According to r2SCAN with HSE06 band edges, As$_{\mathrm{Si}}$ in monoclinic CsSi(P$_{2}$O$_{7}$)F (No. 4) (remark: further charges may be stable) has an acceptor ionization energy (0/1-) of 3.46 eV and a trap depth E$_{c}$ − E$_{t}$ (0/1-) of 3.81 eV.

According to GGA-PBEsol, rhombohedral BePb$_{4}$SSe$_{4}$ (No. 160) has a formation enthalpy of -0.35 eV per atom.

According to HSE, PuTh2Ca3N6 (C2/m) has a calculated E$_{gap}$ of 1.94 eV.

At the MACE-MPA-0+D3(BJ) (machine-learned potential) level, trigonal SnGe (No. 156) (+1.5% biaxial strain parallel to (11$\bar{2}$0), zero out-of-plane strain) shows a min. optical phonon freq. at Γ (imag. as negative) of 34.47 cm⁻¹.

According to r2SCAN with spin–orbit coupling, electron carriers in tetragonal AgCu$_{2}$PSe$_{4}$ (No. 121) (remark: The undoped crystal's own electrons and holes change the coefficient by 10 μV/K or more up to 10¹⁹ per cm³ at 900 K, and the second set's often at heavier doping and lower temperature too. Those values hang on the gap, and on giving electrons and holes the same relaxation time. r2SCAN usually makes a gap too narrow. HSE06 gives these bands a gap of 1.22 eV) has a peak τ-scaled power factor σS²/τ at 300 K of 4.4 ×10¹⁰ W/(m K² s), a peak τ-scaled power factor σS²/τ at 600 K of 16 ×10¹⁰ W/(m K² s) and a peak τ-scaled power factor σS²/τ at 900 K of 28 ×10¹⁰ W/(m K² s).

At the r²SCAN level, SmCu2Si2 (I4/mmm) shows a formation enthalpy of -0.65 eV per atom.

According to r²SCAN, tetragonal SrAu$_{2}$O$_{2}$ (No. 141) has a m$_{e}$* (DOS) of 0.22 m0, an electron effective density of states (Nc) at 300 K of 2.6e+18 per cm³, an energy distance from the lowest conduction band to the next of 0.17 eV, a m$_{h}$* of 1.1 m0, a valence-band density-of-states effective mass of 1.8 m0 and a valence-band effective DOS at 300 K of 5.9e+19 per cm³.

According to HSE, the I$\bar{4}$2d AgAlSe$_{2}$ (110)/I$\bar{4}$2d CdGeAs$_{2}$ (110) interface, lattice match 3 (remark: this method missed its lab check) has an E$_{v}$(film) - E$_{v}$(substrate) of -1.07 eV and an E$_{c}$(film) - E$_{c}$(substrate) of 0.79 eV.

According to r2SCAN+U, monoclinic TiNbO$_{4}$ (No. 14) has a m$_{e}$* (DOS) of 2.0 m0, an electron effective density of states (Nc) at 300 K of 7.2e+19 per cm³, a separation between the lowest conduction band and the next one of the same spin of 0.00 eV, a m$_{h}$* of 5.9 m0, a valence-band density-of-states effective mass of 15 m0 and a valence-band effective DOS at 300 K of 1.5e+21 per cm³.

At the r²SCAN level, monoclinic ScGaO (No. 14) shows a ΔE vs. competing phases of 81 meV atom⁻¹ and an electronic density of states at the Fermi level N(E$_{F}$) of 0.16 per eV per atom.

According to r2SCAN+U, the (010) facet of monoclinic Ba$_{2}$YWO$_{6}$ (No. 12) (O termination above 2 Ba, from the bulk band edges) has a surface electron affinity of 0.88 eV.

According to r2SCAN+rVV10 and r2SCAN, orthorhombic TeF$_{4}$ (No. 19) (remark: signs depend on the cell's orientation) has a piezoelectric matrix element d$_{14}$ (strain-charge form) of 1.0 pC/N, a piezoelectric matrix element d$_{25}$ (strain-charge form) of 33.2 pC/N and a piezoelectric matrix element d$_{36}$ (strain-charge form) of 7.5 pC/N.

At the HSE level, Ga substituting for Ge (site 4 of 4) in Sn5Ge7 (P-4m2) (1 in 14) shows a DOS near E$_{F}$ (about ±0.4 eV) of 0.121 states/eV per atom.

According to r²SCAN, rhombohedral Sc$_{4}$Rh$_{2}$CuAg (No. 166) has a maximum ρλ over the transport axes of 10.2 ×10⁻¹⁶ Ω m².

According to r²SCAN, monoclinic La$_{4}$Mg$_{3}$Rh$_{2}$ (No. 10) has a second-order elastic constant C$_{46}$ of -0.1 GPa.

At the MACE-MPA-0 (machine-learned potential) level, Ba2PdSe (R-3m) shows a min. optical phonon freq. at Γ (imag. as negative) of 62.31 cm⁻¹.

At the r2SCAN+U level, Cr(PO4)(OH) (P-1) shows a 3d orbital population per Cr atom (occupied states) of 3.9, an occupied Cr 3d band centre relative to E$_{F}$ of -3.41 eV, a 1s orbital population per H atom (occupied states) of 0.3, an occupied H 1s band centre relative to E$_{F}$ of -6.64 eV, a 3p orbital population per P atom (occupied states) of 1.0 and an occupied P 3p band centre relative to E$_{F}$ of -5.71 eV.

At the r²SCAN level, Cs6Hg2Cl (P21/c) shows a distance between the nearest cesium and chlorine atoms of 3.43 Å and a distance between the nearest cesium and mercury atoms of 3.85 Å.

At the r²SCAN level, triclinic AgCuF$_{3}$ (No. 2) shows an average phonon frequency of the Ag atoms of 78 cm⁻¹, an average phonon frequency of the Cu atoms of 213 cm⁻¹ and an average phonon frequency of the F atoms of 255 cm⁻¹.

According to r²SCAN, rhombohedral Pb$_{2}$Cd$_{2}$S$_{3}$Se (No. 166) (strained +1.2% in shear between [1$\bar{1}$00] and [0001]) has a min. optical phonon freq. at Γ (imag. as negative) of 43.99 cm⁻¹.

At the HSE06 with r2SCAN's spin-orbit shift level, SbI3 on MoSi2N4 shows a calculated bandgap of the bottom layer of 2.396 eV and a calculated bandgap of the top layer of 2.416 eV.

According to TM, tetragonal Ta$_{4}$MoWFe$_{2}$ (No. 123) (1/1 SL) has a magnetic moment per atom of 0.16 Bohr magnetons per atom.

At the r2SCAN+rVV10 and r2SCAN level, MgAg2SiTe4 (I-42m) shows an electron Fröhlich parameter α$_{e}$ of 0.204, an electron polaron binding energy of 5.9 meV, a conduction-band polaron mass of 0.16 m0, a dimensionless Fröhlich hole–phonon coupling constant of 0.374, a binding energy E$_{pol}$ of a hole polaron of 11 meV and a polaron effective mass m$_{p}$* (holes) of 0.59 m0.

According to r²SCAN, monoclinic AgHg$_{2}$GaSe$_{2}$S$_{2}$ (No. 8) (in the AgHg$_{2}$InSe$_{2}$S$_{2}$ lattice) has a min. optical phonon freq. at Γ (imag. as negative) of 23.66 cm⁻¹.